Calculated properties

Within DFT (r2SCAN), LaAu₂Ag₂ in I4/mmm, #139 is found to have a volume of the unit cell of 221.3 Å³, a number of formula units Z of 2 and a volume per atom of 22.13 Å³.
TiCoGe in Pnma, #62 was studied in DFT (PBEsol), where its unit cell volume (Z = 4) equals 160.2 Å³.
Within SevenNet-0+D3(BJ) (machine-learned potential), MgHfN2 in Fdd2 is found to have a volume of the unit cell of 447.0 Å³ and a number of atoms in the cell of 32.
Within DFT (PBEsol), KCuMnS₂ in I-4m2, #119 is found to have a unit cell volume (10 atoms) of 197.7 Å³ and a volume per atom of 19.77 Å³.
fluorite calcium difluoride was studied in SevenNet-0+D3(BJ) (machine-learned potential), where its unit cell volume equals 164.1 Å³, its number of formula units Z equals 4 and its volume per atom equals 13.67 Å³.
RbCuCl2 in Pa-3 was studied in DFT (r2SCAN), where its unit cell volume equals 523.2 Å³, its number of formula units Z equals 4 and its volume per atom equals 32.70 Å³.
Within hybrid DFT (HSE06), InScO3 in Imma is found to have a unit cell volume (20 atoms) of 243.3 Å³ and a volume per atom of 12.17 Å³.
NiIr₂Si₂ in P-3m1, #164 was studied in DFT (PBEsol), where its unit-cell volume (5 atoms) equals 66.60 Å³ and its volume per atom equals 13.32 Å³.
Sc₄S₃O₃ in C2, #5 was studied in DFT (r2SCAN), where its unit-cell volume (20 atoms) equals 343.2 Å³.
MoAg in Cmmm, #65 was studied in PET-OMat-S (machine-learned potential), where its unit cell volume (Z = 2) equals 65.42 Å³.
Within r²SCAN+rVV10, Tl2CuAu3Se3 in P2/c is found to have a volume of the unit cell (18 atoms) of 432.0 Å³.
Within hybrid DFT (HSE06), Cs2PbF2Br2Cl2 in Fmmm is found to have a unit cell volume (Z = 4) of 1196 Å³.
potassium metaniobate in P4mm, #99 was studied in DFT (PBEsol), where its unit cell volume equals 64.07 Å³ and its number of atoms in the cell equals 5.
PdAu₃Sn in P3m1, #156 was studied in PET-OMAD-S (machine-learned potential), where its unit cell volume (5 atoms) equals 95.61 Å³.
Within r²SCAN+rVV10, MgMoF₈ in P-3, #147 is found to have a cell volume (Z = 7) of 900.2 Å³.
Mg4Ir7As6 in Im-3m was studied in DFT (PBE), where its cell volume (Z = 2) equals 547.4 Å³.